## Li3Al2 in R-3m
rev-vdW-DF2 results
cell volume V (hexagonal axes): 240.3 Å³
number of formula units Z: 3

## Li₂SnP₂ in P3̄m1
PET-MAD-S 1.6 (machine-learned potential) results
cell volume V: 89.70 Å³
number of formula units Z: 1

## Sc₈Te₃Se in Amm2
PBEsol results
cell volume V: 507.5 Å³
number of atoms in the cell: 24

## inverse spinel MgGa₂O₄ in P4₁22
r²SCAN results
cell volume V (Z = 4): 282.8 Å³